Task: estimate the DFT-r2SCAN result for the barium chromium tantalum sulfide Ba2CrTaS6 [Fm-3m].
Answer: cell volume V (40 atoms) 897.2 Å³

Task: estimate the vdW-DF3-opt2 result for the sodium iridium telluride NaIrTe2 [P6_3/mmc].
Answer: unit cell volume 210.1 Å³ and number of formula units Z 2